First-principles data

Formula; Symmetry; System; Functional; Remark; Solution energy E_sol at solute saturation [eV]; Volume change [Å³ per solute atom]
eta2-CuAl; C2/m; dilute Se solute; r2SCAN; it replaces Al; 2.82; 6.8